* rhombohedral SrRuCdH6 (space group R3m): r2SCAN+D3(BJ)+SOC volume of the conventional unit cell (hexagonal axes) 291.3 Å³, number of formula units Z 3
* orthorhombic YNiC2 (space group Amm2): MS2 volume of the conventional unit cell 96.32 Å³, number of atoms in the cell 8